Computed values

Experimentally, BaTiO3 (P4mm) at ambient pressure has a linear thermal expansion coefficient of 6 10⁻⁶/K (273 to 323 K). Experimentally, BaTiO3 (tetragonal perovskite, P4mm) at ambient pressure has a Grüneisen parameter of 1 (293 K). With DFT (r2SCAN), we obtain for rhombohedral barium titanium oxide (P = 15 GPa) (remark: doubtful: two programs disagree under PBEsol) a lowest zone-centre optic mode frequency (negative when imaginary) of 132.4 1/cm, an average linear thermal expansion coefficient at 300 K of 7.877 10⁻⁶/K and a Grüneisen γ(300 K) of 2.120.

In the lab, GdScO3 (perovskite, Pnma) shows a density of 6.638 g/cm³ (from unit-cell volume). With DFT (r2SCAN), we obtain for gadolinium scandium oxide (GdScO$_3$) [P6$_3$/mmc] a rigidity modulus of 72.0 GPa, an E of 188 GPa, a Poisson's ratio (μ) of 0.31, a mass per unit volume of 5.98 g/cm^3, a bulk modulus of 161 GPa and a universal anisotropic index of 0.13.